Calculations on AlSF (P3m1) with r2SCAN yield a net magnetization of 0.00 μ_B/atom. With r²SCAN+rVV10, we obtain for CuIn₂Se₂S₂ (C2) an occupied Se 4p band center relative to the Fermi level of -2.51 eV, a n(S 3p) per atom summed over filled states of 4.7 and an occupied S 3p band center relative to the Fermi level of -2.73 eV. Calculations on a nitrogen interstitial defect (Nᵢ) in amorphous Te₃₃.₃₃O₆₆.₆₇ (mean over sites) with HSE06 (remark: this method failed its lab check; a learned potential made the glass) yield a trap level Et − Ev (+/3−) of 1.86 eV and a trap depth Ec − Et (+/3−) of 2.06 eV. Calculations on Ti₄Ir₃Zn (Fmmm) with r2SCAN yield a minimum titanium–iridium bond distance d_min of 2.67 Å and a minimum titanium–zinc bond distance d_min of 2.71 Å. Calculations on YC (P6̄m2) with optB88-vdW yield an electronic density of states near the Fermi level (within about 0.2 eV) of 1.081 states/eV per atom, an average Fermi velocity of 3.485 10⁵ m/s and an energy per atom referenced to the Cmcm structure of 290.8 meV/atom. With r2SCAN, we obtain for Rb₂Ti(BO₃)₂ (R3̄m) a me* of 1.70 m_0. Calculations on TlPrTe2 (R-3m) with r²SCAN+rVV10 yield a mean Bader basin volume V_Bader of Tl of 32.3 Å3, a mean Bader basin volume V_Bader of Pr of 22.4 Å3 and a mean Bader basin volume V_Bader of Te of 45.4 Å3. Calculations on Ru on Nb's site in ferroelectric LiNbO3 (R3c) with r²SCAN with HSE06 band edges yield a ZPL for capture of a valence-band hole (initial charge state -1) of 3.20 eV, a lattice reorganization energy λ (h⁺ capture, initial q = -1) of 0.77 eV, a mean phonon energy Eph for capture of a hole by the -1 charge state of 82 meV, a lower limit on the Huang–Rhys factor for hole capture by a center of charge -1 of 9.5, a classical hole capture barrier (q = -1) of 1.90 eV and a photoluminescence peak energy for radiative recombination of a valence-band hole with the defect in charge state -1 of 2.42 eV. Calculations on Ca2Hf7O16 (R-3) (temperature: 300, grain: 20) with Boltzmann equation in PET-MAD, on a structure that the potential relaxed and DFT didn't yield a Tr(κL)/3 at 300 K (BTE, ML interatomic potential) of 5.50 W/mK, a phonon thermal conductivity in the direction of highest conductivity at 300 K from Boltzmann transport calculations with an ML potential of 5.69 W/mK, a lattice contribution to the thermal conductivity at 300 K, minimized over direction (Boltzmann equation, ML interatomic potential) of 5.11 W/mK, a lattice thermal conductivity anisotropy ratio κ_max/κ_min at 300 K (BTE, machine-learned potential) of 1.11, a κL,avg (300 K, isotopically pure, BTE, MLIP) of 5.51 W/mK and an average phonon broadening relative to mode frequency at 300 K from the BTE with a machine-learning force field of 2.34 %. With r²SCAN+rVV10, we obtain for W₂TiMoSe₈ (Pmm2) an electronic density of states near the Fermi level (within about 0.4 eV) of 0.292 states/eV per atom. With r2SCAN, we obtain for Hf2MoC3 (P-3m1) a D(EF) with spin-orbit interaction of 0.21 per eV per atom. Measurements on Co2NbSn (Fm-3m) find a saturation moment per atom of 0.13 μB (L2_1). With r2SCAN, we obtain for Heusler Co₂NbSn a magnetic polarization J of 0.60 T and a spin polarization ratio at the Fermi level of 93 %.